Computed values

Within r2SCAN+rVV10, Sc5SbTe4 (space group I4/m, no. 87) is found to have a reflectance at 450 nm of 30 %, a reflectance at 550 nm of 24 %, a reflectance at 633 nm of 24 % and a reflectance at 650 nm of 23 %.

Within r2SCAN, AlTeS2 (space group R-3m, no. 166) is found to have a reflectance at 450 nm of 24 %, a reflectance at 550 nm of 48 %, a reflectance at 633 nm of 52 % and a reflectance at 650 nm of 51 %.

Within r2SCAN, PdAu4Zn5 (space group P4/mmm, no. 123) is found to have a reflectance at 450 nm of 59 %, a reflectance at 550 nm of 64 %, a reflectance at 633 nm of 83 % and a reflectance at 650 nm of 86 %.

Zr3ZnC (space group Cmcm, no. 63) was studied in r2SCAN, where its reflectance at 450 nm equals 36 %, its reflectance at 550 nm equals 44 %, its reflectance at 633 nm equals 50 % and its reflectance at 650 nm equals 52 %.